Simulation summary

tetragonal SrCu2O4 (space group I41/a); r2SCAN + SOC (remark: The undoped crystal's own electrons and holes change the coefficient by 10 μV/K or more up to 10¹⁸ per cm³ at 600 K and up to 10¹⁹ at 900 K, and the second set's often at heavier doping and lower temperature too. Those values, of which some even have their sign reversed, hang on the gap, and on giving electrons and holes the same relaxation time. r2SCAN usually makes a gap too narrow. HSE06 gives these bands a gap of 2.30 eV; The holes are so heavy that they may hop rather than move in bands, which the calculation assumes); undoped Seebeck coefficient (600 K): -266 μV/K; undoped Seebeck coefficient (900 K): -141 μV/K
Pt(001)/SrHfO3(001) interface; r2SCAN+rVV10; spacing: 1.95 Å